{"formula": "NaVWO6", "sg": "Cm", "xc": "PBEsol", "cell volume V (Z = 2) [Å³]": 232.6}
{"formula": "Sr2Fe2OS2F2", "sg": "I4/mmm", "xc": "r²SCAN", "cell volume V [Å³]": 291.2, "number of formula units Z": 2, "volume per atom [Å³]": 16.18}
{"formula": "RuPdGe", "sg": "P4/nmm", "xc": "MACE-MPA-0 (machine-learned potential)", "cell volume V [Å³]": 92.15, "number of formula units Z": 2, "volume per atom [Å³]": 15.36}
{"formula": "Sr5CaGeO8", "sg": "Immm", "xc": "r²SCAN", "cell volume V (Z = 2) [Å³]": 488.2}
{"formula": "BiSbS3", "sg": "R3m", "xc": "PBE+D3(BJ)", "cell volume V (hexagonal axes, 15 atoms) [Å³]": 368.6}
{"formula": "KAgTiF6", "sg": "P312", "xc": "SevenNet-l3i5+D3(BJ) (machine-learned potential)", "cell volume V (Z = 1) [Å³]": 155.8}
{"formula": "L12 FeCu3", "sg": "Pm-3m", "xc": "HSE12", "remark": "not the ground state", "cell volume V (4 atoms) [Å³]": 50.21}
{"formula": "PdTe2", "sg": "P-3m1", "xc": "PBEsol", "cell volume V (Z = 1) [Å³]": 71.72}